Computed values

Compound & Symmetry & Functional & Result \\
\hline
Zn₄MgTe₅ & #160 & PET-OMAD-S (machine-learned potential) & unit-cell volume (hexagonal axes) 870.1 Å³; number of formula units Z 3 \\
Sc2PdAg & Fm-3m & HSE06 & volume of the conventional unit cell 305.0 Å³; number of atoms in the cell 16; volume per atom 19.06 Å³ \\